We ran r2SCAN+rVV10 on single-layer WSe2 in contact with Al(100) and found that its unrelaxed work of separation is 0.376 J/m², its spacing is 3.35 Å, its work function of the contact is 4.37 eV and its change of vacuum level on adding the sheet is -0.0293 eV.
We ran r2SCAN+rVV10 on monolayer MoTe2 on Co(0001) and found that its unrelaxed work of separation is 1.212 J/m², its spacing is 2.498 Å, its work function of the contact is 5.151 eV and its change of vacuum level on adding the sheet is -0.883 eV.
We ran r2SCAN+rVV10 on single-layer MoSi2N4 in contact with Cr(100) and found that its unrelaxed work of separation is 1.27 J/m², its spacing is 2.20 Å, its work function of the contact is 4.12 eV and its change of vacuum level on adding the sheet is -0.663 eV.
When single-layer GeSe in contact with Ta(110) is calculated with r2SCAN+rVV10 (remark: the sheet didn't stay whole), the unrelaxed work of separation is 4.616 J/m², the spacing is 2.048 Å, the work function of the contact is 4.963 eV and the change of vacuum level on adding the sheet is 0.291 eV.
When single-layer WSSe (S side down) in contact with CoSi2(111) is calculated with r2SCAN+rVV10, the unrelaxed work of separation is 0.375 J/m², the spacing is 3.097 Å, the work function of the contact is 5.287 eV and the change of vacuum level on adding the sheet is -0.877 eV.
When monolayer GaS on Pt3Sn(111) is calculated with r2SCAN+rVV10, the unrelaxed work of separation is 0.390 J/m², the spacing is 3.32 Å, the work function of the contact is 5.10 eV and the change of vacuum level on adding the sheet is -0.322 eV.
When single-layer BiOCl in contact with Ru(0001) is calculated with r2SCAN+rVV10, the unrelaxed work of separation is 0.580 J/m², the spacing is 2.508 Å, the work function of the contact is 5.161 eV and the change of vacuum level on adding the sheet is -0.755 eV.
We ran r2SCAN+rVV10 on single-layer MoSe2 in contact with TiN(110) and found that its unrelaxed work of separation is 1.25 J/m², its spacing is 2.48 Å, its work function of the contact is 3.07 eV and its change of vacuum level on adding the sheet is 1.17 eV.
We ran r2SCAN+rVV10 on single-layer MoTe2 in contact with Ti(10-11) and found that its unrelaxed work of separation is 1.794 J/m², its spacing is 2.366 Å, its work function of the contact is 4.065 eV and its change of vacuum level on adding the sheet is 0.237 eV.
We ran r2SCAN+rVV10 on monolayer ZrS2 on Ir(111) (remark: the sheet didn't stay whole) and found that its unrelaxed work of separation is 2.029 J/m², its spacing is 2.22 Å, its work function of the contact is 5.628 eV and its change of vacuum level on adding the sheet is -0.454 eV.
We ran r2SCAN+rVV10 on monolayer InSe on In(101) and found that its unrelaxed work of separation is 0.355 J/m², its spacing is 3.214 Å, its work function of the contact is 3.930 eV and its change of vacuum level on adding the sheet is 0.320 eV.
We ran r2SCAN+rVV10 on single-layer h-BN in contact with Cu(110) and found that its unrelaxed work of separation is 0.441 J/m², its spacing is 2.919 Å, its work function of the contact is 4.495 eV and its change of vacuum level on adding the sheet is -1.016 eV.
When single-layer HfSe2 in contact with Ti2CCl2 is calculated with r2SCAN+rVV10, the unrelaxed work of separation is 0.240 J/m², the spacing is 3.39 Å, the work function of the contact is 4.63 eV and the change of vacuum level on adding the sheet is 0.387 eV.
We ran r2SCAN+rVV10 on monolayer TiS3 on Td-WTe2 and found that its unrelaxed work of separation is 0.295 J/m², its spacing is 3.351 Å, its work function of the contact is 4.749 eV and its change of vacuum level on adding the sheet is 0.318 eV.
When single-layer GaSe in contact with Sn(100) is calculated with r2SCAN+rVV10, the unrelaxed work of separation is 0.310 J/m², the spacing is 3.49 Å, the work function of the contact is 4.21 eV and the change of vacuum level on adding the sheet is 0.0114 eV.
When monolayer BiOBr on Ti3C2Cl2 is calculated with r2SCAN+rVV10, the unrelaxed work of separation is 0.229 J/m², the spacing is 3.286 Å, the work function of the contact is 4.523 eV and the change of vacuum level on adding the sheet is 0.167 eV.
We ran r2SCAN+rVV10 on single-layer α-In2Se3 (octahedral In down) in contact with 1T-TaS2 and found that its unrelaxed work of separation is 0.261 J/m², its spacing is 3.298 Å, its work function of the contact is 5.198 eV and its change of vacuum level on adding the sheet is -1.138 eV.
When single-layer MoSSe (S side down) in contact with RhTe2 is calculated with r2SCAN+rVV10, the unrelaxed work of separation is 0.322 J/m², the spacing is 3.294 Å, the work function of the contact is 5.198 eV and the change of vacuum level on adding the sheet is -0.913 eV.
When single-layer PtS2 in contact with graphite is calculated with r2SCAN+rVV10, the unrelaxed work of separation is 0.306 J/m², the spacing is 3.384 Å, the work function of the contact is 4.312 eV and the change of vacuum level on adding the sheet is 0.459 eV.
When single-layer WSi2N4 in contact with VN(100) is calculated with r2SCAN+rVV10, the unrelaxed work of separation is 0.437 J/m², the spacing is 3.22 Å, the work function of the contact is 3.79 eV and the change of vacuum level on adding the sheet is -0.248 eV.
When single-layer HfSe2 in contact with Ga(010) is calculated with r2SCAN+rVV10, the unrelaxed work of separation is 0.631 J/m², the spacing is 2.56 Å, the work function of the contact is 4.79 eV and the change of vacuum level on adding the sheet is 0.0429 eV.
When monolayer TiS3 on PtTe2 is calculated with r2SCAN+rVV10, the unrelaxed work of separation is 0.317 J/m², the spacing is 3.394 Å, the work function of the contact is 4.384 eV and the change of vacuum level on adding the sheet is 0.634 eV.
When single-layer ZrS2 in contact with Ti3C2Cl2 is calculated with r2SCAN+rVV10, the unrelaxed work of separation is 0.246 J/m², the spacing is 3.30 Å, the work function of the contact is 4.55 eV and the change of vacuum level on adding the sheet is 0.770 eV.
When single-layer HfSe2 in contact with PtTe is calculated with r2SCAN+rVV10, the unrelaxed work of separation is 0.293 J/m², the spacing is 3.45 Å, the work function of the contact is 4.742 eV and the change of vacuum level on adding the sheet is 0.274 eV.
When single-layer GaSe in contact with Au(111) is calculated with r2SCAN+rVV10, the unrelaxed work of separation is 0.478 J/m², the spacing is 3.039 Å, the work function of the contact is 5.321 eV and the change of vacuum level on adding the sheet is -0.915 eV.
We ran r2SCAN+rVV10 on single-layer GaS in contact with ZrTe2 and found that its unrelaxed work of separation is 0.218 J/m², its spacing is 3.58 Å, its work function of the contact is 5.03 eV and its change of vacuum level on adding the sheet is -0.0873 eV.
When single-layer phosphorene in contact with Td-MoTe2 is calculated with r2SCAN+rVV10, the unrelaxed work of separation is 0.298 J/m², the spacing is 3.414 Å, the work function of the contact is 4.748 eV and the change of vacuum level on adding the sheet is 0.127 eV.
We ran r2SCAN+rVV10 on single-layer MoSSe (S side down) in contact with TiTe2 and found that its unrelaxed work of separation is 0.277 J/m², its spacing is 3.511 Å, its work function of the contact is 5.027 eV and its change of vacuum level on adding the sheet is -0.700 eV.
When single-layer MoSe2 in contact with PdBi2 is calculated with r2SCAN+rVV10, the unrelaxed work of separation is 0.366 J/m², the spacing is 3.465 Å, the work function of the contact is 3.813 eV and the change of vacuum level on adding the sheet is 0.428 eV.
When single-layer MoTe2 in contact with TaN(110) is calculated with r2SCAN+rVV10, the unrelaxed work of separation is 1.45 J/m², the spacing is 2.79 Å, the work function of the contact is 4.40 eV and the change of vacuum level on adding the sheet is -0.316 eV.
We ran r2SCAN+rVV10 on single-layer MoSSe (Se side down) in contact with Ru(10-11) and found that its unrelaxed work of separation is 1.608 J/m², its spacing is 2.177 Å, its work function of the contact is 5.001 eV and its change of vacuum level on adding the sheet is 0.280 eV.
We ran r2SCAN+rVV10 on single-layer MoTe2 in contact with W(100) (remark: the sheet didn't stay whole) and found that its unrelaxed work of separation is 2.21 J/m², its spacing is 2.40 Å, its work function of the contact is 4.21 eV and its change of vacuum level on adding the sheet is 0.0886 eV.